Simulation summary

With DFT-r2SCAN, we obtain for MgZn₃O₄ (Cm, no. 8) a unit cell volume (16 atoms) of 189.3 Å³. With DFT-r2SCAN, we obtain for YInN₂ (P-3m1, no. 164) a unit cell volume (Z = 3) of 163.9 Å³. Calculations on ZrI₄ (P2/m, no. 10) with DFT-PBE yield a unit cell volume (Z = 1) of 236.6 Å³ and a volume per atom of 47.33 Å³. Calculations on ZrSb (P213) with DFT-r2SCAN yield a unit cell volume of 182.6 Å³ and a number of formula units Z of 4.